r²SCAN+U+rVV10 run on CuMn5Cl12 (C2/m) finished: intralayer hole effective mass = 5.5 mₑ, valence-band density-of-states effective mass = 7.6 mₑ, N_v at room temperature = 5.2e+20 cm^-3, ΔE to next VB (same spin) = 0.00 eV, absolute VBM↑–VBM↓ separation = 0.53 eV
r²SCAN+rVV10 run on Co3Ta4Se12 (P-1) finished: intralayer hole effective mass = 0.32 mₑ, valence-band density-of-states effective mass = 2.2 mₑ, N_v at room temperature = 7.9e+19 cm^-3, ΔE to next VB (same spin) = 0.03 eV, absolute VBM↑–VBM↓ separation = 0.01 eV